Computed values

formula; symmetry; case; method; remark; result
ZnTe; -; Ru migration by the interstitial mechanism, zinc-blende, charge 0, unpaired electrons: 2; HSE06; "The search reached its limit of time before it had tried every likely hop, so a lower path is likelier than usual; this method missed its lab check"; migration energy for three-dimensional diffusion 0.79 eV
SnO2; P42/mnm; nitrogen diffusing interstitially, rutile, q=+1, unpaired electrons: 2; HSE06; "If the spin changes on the way, to 0 unpaired electrons, the barrier in r2SCAN could be as low as 1.06 eV; If the spin changes on the way, to 0 unpaired electrons, the barrier in HSE06 could be as low as 1.03 eV"; migration energy barrier along the [1 -1 0] direction 1.74 eV